Computed values

NiAs-type NiTe (No. 194)
functional: WC
cell volume: 72.92 Å³
number of formula units Z: 2
volume per atom: 18.23 Å³

ScCuRbF6 (No. 149)
functional: DFT-PBEsol
cell volume: 153.5 Å³
number of formula units Z: 1